| Crystal | Space group | Method | Result |
|---|---|---|---|
| IrPtCo6Ni2 | Pm | GAM | volume of the conventional unit cell 121.9 Å³; number of formula units Z 1; volume per atom 12.19 Å³ |
| Nb2BeGe | Amm2 | DFT (r2SCAN) | volume of the conventional unit cell 118.0 Å³; number of formula units Z 2 |
| NiTe5 | Cmmm | DFT (r2SCAN) | volume of the conventional unit cell 370.5 Å³; number of atoms in the cell 12 |
| Ra2EuNbO6 | Fm-3m | DFT (r2SCAN) | volume of the conventional unit cell 639.6 Å³; number of atoms in the cell 40; volume per atom 15.99 Å³ |
| RbInO2 | R-3m | DFT (r2SCAN) | volume of the conventional unit cell (hexagonal axes, Z = 3) 186.1 Å³; volume per atom 15.51 Å³ |
| bismuth ferrite (BiFeO3) | R3m | DFT-PBE | volume of the conventional unit cell (hexagonal axes, Z = 3) 199.5 Å³ |
| D022 VPd3 | I4/mmm | MEAM (force field) | volume of the conventional unit cell 116.1 Å³; number of atoms in the cell 8 |
| RbNaPtC2 | P3m1 | PET-MAD-S 1.6 (machine-learned potential) | volume of the conventional unit cell 116.4 Å³; number of formula units Z 1 |
| BaFe2AmO5 | P4/mmm | r2SCAN+U | volume of the conventional unit cell 119.6 Å³; number of atoms in the cell 9 |
| KVTeO6 | Ima2 | r2SCAN+U | volume of the conventional unit cell 522.7 Å³; number of atoms in the cell 36 |
| AgInAl4Se8 | F-43m | DFT (r2SCAN) | volume of the conventional unit cell (56 atoms) 1273 Å³; volume per atom 22.74 Å³ |
| fergusonite-type neodymium tantalate | - | DFT (r2SCAN) | volume of the conventional unit cell 318.7 Å³; number of formula units Z 4 |